orthorhombic La₃Ir₃Ga₂ intermetallic in Cmcm, #63 | DFT (r2SCAN) | E_hull: 56 meV/atom | atomization energy per atom: 5.65 eV/atom | N(E_F): 0.49 per eV per atom | band-structure Sommerfeld coefficient γ_band: 9.20 mJ/(mol K²) | density: 10.55 g cm⁻³ | formation enthalpy with spin-orbit coupling: -0.777 eV/atom
orthorhombic Er₂B₂O₅Cl₂ in Pbam, #55 | DFT (r2SCAN) | C_V at 50 K: 56 J/(mol K) | C_V at 100 K: 108 J/(mol K) | C_V at 200 K: 162 J/(mol K) | C_V at 298 K: 192 J/(mol K) | C_V at 600 K: 239 J/(mol K) | C_V at 1000 K: 258 J/(mol K)
defect chalcopyrite zinc gallium telluride (ZnGa2Te4) in I-4, #82 | r2SCAN+rVV10 | C_V at 50 K: 75.6 J/(mol K) | C_V at 100 K: 128.8 J/(mol K) | C_V at 200 K: 160.3 J/(mol K) | C_V at 298 K: 168.0 J/(mol K) | C_V at 600 K: 172.9 J/(mol K) | C_V at 1000 K: 174.3 J/(mol K) [measured: ZnGa2Te4 (phase not stated): heat capacity = 174.8 J/(mol K) (300 K, smoothed values)]
TiS in P63/mmc, +3% shear strain between [11-20] and [1-100] | PBEsol+DMFT | electronic specific heat coefficient: 3.832 mJ/(mol K²)
trigonal titanium tin telluride TiSn₂Te₆ in P-31m, #162 | PBEsol+DMFT | electronic specific heat coefficient: 18.927 mJ/(mol K²)
rhombohedral vanadium ruthenium copper germanide V₃Ru₅CuGe in R3m, #160, element: Ge | r2SCAN, harmonic | ratio of the frequencies just above and just below the lowest phonon gap in r2SCAN (1 for a gapless spectrum): 1 | r2SCAN zero-point vibrational energy: 37.0 meV/atom | phonon entropy at 298 K calculated with r2SCAN: 283 J/(mol K) | average vibrational frequency of Ge (r2SCAN): 202 cm⁻¹ | mean force constant of Ge (r2SCAN): 190 N/m | single-axis r.m.s. atomic displacement √⟨u²⟩ of Ge at T = 0 K (r2SCAN meta-GGA): 0.0359 Å
trigonal nickel indium antimonide Ni₉In₂Sb in P-3m1, #164 | PBEsol+DMFT | electronic specific heat coefficient: 49.70 mJ/(mol K²)
Sc6Mn2Ag in Immm | DFT (r2SCAN) | E_hull: 74 meV/atom | atomization energy per atom: 3.76 eV/atom | N(E_F): 0.94 per eV per atom | band-structure Sommerfeld coefficient γ_band: 19.89 mJ/(mol K²) | density: 4.22 g cm⁻³
tetragonal MnCu₄Al₅ intermetallic in P4/mmm, #123 | PBEsol+DMFT | electronic specific heat coefficient: 27.82 mJ/(mol K²)
Mn2Au5 in C2/m | DFT (r2SCAN) | E_hull: 7 meV/atom | atomization energy per atom: 3.62 eV/atom | N(E_F): 0.25 per eV per atom | band-structure Sommerfeld coefficient γ_band: 4.13 mJ/(mol K²) | density: 15.42 g cm⁻³ | formation enthalpy with spin-orbit coupling: -0.270 eV/atom
non-crystalline Si₀.₅₆La₀.₃₅Sr₀.₀₉O₁.₇₃₅ | r2SCAN+rVV10 (remark: a learned potential made the glass) | vibrational entropy at room temperature: 2.30 k_B per atom | phonon zero-point energy: 82.7 meV/atom
orthorhombic La₂HfCo intermetallic in Pnma, #62 | DFT (r2SCAN) | E_hull: 305 meV/atom | atomization energy per atom: 4.64 eV/atom | N(E_F): 1.08 per eV per atom | band-structure Sommerfeld coefficient γ_band: 10.20 mJ/(mol K²) | density: 8.22 g cm⁻³ | formation enthalpy with spin-orbit coupling: 0.096 eV/atom
tetragonal scandium nickel antimonide ScNi₅Sb in P4/mmm, #123 | DFT (r2SCAN) | E_hull: 209 meV/atom | atomization energy per atom: 4.48 eV/atom | N(E_F): 0.18 per eV per atom | band-structure Sommerfeld coefficient γ_band: 3.01 mJ/(mol K²) | density: 7.92 g cm⁻³ | formation enthalpy with spin-orbit coupling: -0.212 eV/atom
LaSiB in P-6m2 | DFT (r2SCAN) | E_hull: 101 meV/atom | atomization energy per atom: 5.56 eV/atom | N(E_F): 0.20 per eV per atom | band-structure Sommerfeld coefficient γ_band: 1.41 mJ/(mol K²) | density: 5.65 g cm⁻³
trigonal Y₃N₂S in P-3m1, #164 | DFT (r2SCAN) | E_hull: 0.0 meV/atom | atomization energy per atom: 6.21 eV/atom | N(E_F): 0.18 per eV per atom | band-structure Sommerfeld coefficient γ_band: 2.52 mJ/(mol K²) | density: 5.42 g cm⁻³
tetragonal cadmium silver gallium telluride Cd₂AgGaTe₄ in I-42m, #121 | PET-OMAD-S (machine-learned potential) | lowest zone-center optical phonon frequency (negative if imaginary): 36.76 cm⁻¹ | average linear thermal expansion coefficient at room temperature: 4.091 ppm/°C | Grüneisen constant γ at room temperature: 0.427 | heat capacity at room temperature under constant pressure: 194.24 J/(mol K) | entropy (298.15 K): 365.68 J/(mol K)
ZrTi5Ga2O2 in Amm2 | PBEsol+DMFT | electronic specific heat coefficient: 19.30 mJ/(mol K²)
monoclinic DyWO₄Cl in C2/m, #12 | DFT (r2SCAN) | S_vib(50 K): 20.3 J/(mol K) | S_vib(100 K): 59.5 J/(mol K) | S_vib(200 K): 129.5 J/(mol K) | S_vib(298 K): 180.6 J/(mol K) | S_vib(600 K): 285.6 J/(mol K) | S_vib(1000 K): 370.3 J/(mol K)
rhombohedral copper americium telluride Cu₃AmTe₃ in R-3, #148 | DFT (r2SCAN) | E_hull: 29 meV/atom | atomization energy per atom: 3.51 eV/atom | N(E_F): 0.49 per eV per atom | band-structure Sommerfeld coefficient γ_band: 8.12 mJ/(mol K²) | density: 7.83 g cm⁻³ | formation enthalpy with spin-orbit coupling: -0.533 eV/atom
ScVCu4Zn2 in P4/mmm | DFT (r2SCAN) | E_hull: 71 meV/atom | atomization energy per atom: 3.53 eV/atom | N(E_F): 0.29 per eV per atom | band-structure Sommerfeld coefficient γ_band: 5.52 mJ/(mol K²) | density: 7.41 g cm⁻³
V4NiGa3 in P-4m2, double counting: fixed, bands: pbesol, kelvin: 600 | PBEsol+DMFT at 600 K with a fixed double counting | magnetic-ion character at the poorer band edge in DMFT, set to 0 if gapless or if a wide band determines the gap: 0.00 % | electronic heat capacity coefficient by DMFT: 36.0 mJ/(mol K²)
tetragonal Y₂ScPd₅Al₂ intermetallic in P4/mbm, #127 | DFT (r2SCAN) | E_hull: 87 meV/atom | atomization energy per atom: 4.86 eV/atom | N(E_F): 0.61 per eV per atom | band-structure Sommerfeld coefficient γ_band: 14.4 mJ/(mol K²) | density: 7.36 g cm⁻³
tetragonal Ti₂RhPdCu₂Al₂ in P-4m2, #115 | DFT (r2SCAN) | E_hull: 21 meV/atom | atomization energy per atom: 4.85 eV/atom | N(E_F): 0.64 per eV per atom | band-structure Sommerfeld coefficient γ_band: 12.08 mJ/(mol K²) | density: 7.20 g cm⁻³
non-crystalline Si₀.₆₅Y₀.₂₄Al₀.₁₁O₁.₈₂₅ | r2SCAN+rVV10 (remark: a learned potential made the glass) | vibrational entropy at room temperature: 1.90 k_B per atom | phonon zero-point energy: 93.6 meV/atom
monoclinic ordered Ta₂.₅Nb₂.₅Rh in C2/m, #12 | DFT (r2SCAN) | E_hull: 50 meV/atom | atomization energy per atom: 7.10 eV/atom | N(E_F): 0.61 per eV per atom | band-structure Sommerfeld coefficient γ_band: 8.64 mJ/(mol K²) | density: 12.65 g cm⁻³ | formation enthalpy with spin-orbit coupling: -0.201 eV/atom
tetragonal Ti₃Ni₅ intermetallic in P4/mmm, #123 | DFT (r2SCAN) | E_hull: 31 meV/atom | atomization energy per atom: 5.07 eV/atom | N(E_F): 0.55 per eV per atom | band-structure Sommerfeld coefficient γ_band: 10.48 mJ/(mol K²) | density: 7.28 g cm⁻³
monoclinic TiSi₂ (titanium disilicide) in P2₁/m, #11 | PBEsol+DMFT | electronic specific heat coefficient: 1.797 mJ/(mol K²) [measured: TiSi2 (face-centred orthorhombic, Fddd): Sommerfeld coefficient = 3.36 mJ/(mol K²) (single crystal, low-temperature heat capacity)]
tetragonal yttrium platinum aluminum silicide Y₂Pt₄AlSi₃ in P-4m2, #115 | DFT (r2SCAN) | E_hull: 0.0 meV/atom | atomization energy per atom: 6.06 eV/atom | N(E_F): 0.49 per eV per atom | band-structure Sommerfeld coefficient γ_band: 11.5 mJ/(mol K²) | density: 10.22 g cm⁻³ | formation enthalpy with spin-orbit coupling: -1.195 eV/atom
LaAuSn in P-6m2 | DFT (r2SCAN) | E_hull: 50 meV/atom | atomization energy per atom: 4.44 eV/atom | N(E_F): 0.74 per eV per atom | band-structure Sommerfeld coefficient γ_band: 5.25 mJ/(mol K²) | density: 9.40 g cm⁻³ | formation enthalpy with spin-orbit coupling: -0.925 eV/atom
tetragonal TaNbPd intermetallic in P4/nmm, #129 | PBEsol+DMFT | electronic specific heat coefficient: 5.487 mJ/(mol K²)
NbSe2 in C2/m | PBEsol+DMFT | electronic specific heat coefficient: 4.758 mJ/(mol K²) [measured: NbSe2 (P63/mmc): Sommerfeld coefficient = 20.49 mJ/(mol K²)]
Y10CoAl3 in P63/mmc | DFT (r2SCAN) | E_hull: 14 meV/atom | atomization energy per atom: 4.29 eV/atom | N(E_F): 0.77 per eV per atom | band-structure Sommerfeld coefficient γ_band: 25.3 mJ/(mol K²) | density: 4.47 g cm⁻³